r2SCAN+rVV10 gives the (213) facet of calcium lanthanum sulphide (CaLa2S4) (I-42d, #122) a surface energy of 0.92 J/m².